DFT results

formula  symmetry  system  method  remark  result
rhombohedral Bi2S2Te  R3m, no. 160  electrons in the conduction band  r2SCAN + spin-orbit coupling  The undoped crystal's own electrons and holes change the coefficient by 10 μV/K or more up to 10¹⁹ per cm³ at 600 K and up to 10¹⁹ at 900 K, and the second set's often at heavier doping and lower temperature too. Those values hang on the gap, and on giving electrons and holes the same relaxation time. r2SCAN usually makes a gap too narrow. HSE06 gives these bands a gap of 0.31 eV  Seebeck coefficient at 900 K and a carrier concentration of 1e+18 cm⁻³ -58 μV K⁻¹; Seebeck coefficient at 900 K and a carrier concentration of 1e+19 cm⁻³ -110 μV K⁻¹; Seebeck coefficient at 900 K and a carrier concentration of 1e+20 cm⁻³ -140 μV K⁻¹
monoclinic P14Sr3  P21/c, no. 14  -  r2SCAN shifted to the HSE06 gap  -  zero-frequency electronic refractive index 2.82; electronic contribution to the dielectric constant 7.93; real part of the complex refractive index at 589 nm 3.14; long-wavelength refractive-index anisotropy 0.098; Δn(589 nm) 0.154; direct absorption edge (α = 1 μm⁻¹) 2.61 eV